We ran PET-OMat-S (machine-learned potential) on Ti2RuNi2Ga5 intermetallic in P4/mmm and found that its cell volume (Z = 1) is 141.3 Å³ and its volume per atom is 14.13 Å³.
We ran SevenNet-0 (machine-learned potential) on AuCrTe2 (gold chromium telluride) in R-3m and found that its cell volume (hexagonal axes) is 352.7 Å³, its number of formula units Z is 3 and its volume per atom is 29.39 Å³.
We ran PBE on TaO2Cl in P4/mmm and found that its cell volume is 75.53 Å³, its number of atoms in the cell is 4 and its volume per atom is 18.88 Å³.
When KPdGe in P4/nmm is calculated with r2SCAN, the cell volume is 152.7 Å³ and the number of formula units Z is 2.
We ran r2SCAN on Si2GeSn in Cm and found that its cell volume is 155.8 Å³ and its number of formula units Z is 2.
We ran r2SCAN on Cu9Au5 in R-3m and found that its cell volume (hexagonal axes) is 585.1 Å³ and its number of formula units Z is 3.
We ran PBE on BiIrSe (bismuth iridium selenide) in P213 and found that its cell volume (12 atoms) is 260.5 Å³.
When SnGeO4 in P21/c is calculated with HISS, the cell volume is 114.1 Å³ and the number of formula units Z is 2.
We ran r2SCAN on Zn6SnO8 in Fm-3m and found that its cell volume is 638.4 Å³ and its number of atoms in the cell is 60.
We ran PBEsol on WV2O6 (tungsten vanadium oxide) in P42/mnm and found that its cell volume (Z = 2) is 184.3 Å³.
When Ca2Mn2N3 in C2/m is calculated with r2SCAN, the cell volume (Z = 2) is 186.2 Å³.
When Fe3Pt5CoNi in Pm is calculated with PBEsol, the cell volume is 132.2 Å³ and the number of atoms in the cell is 10.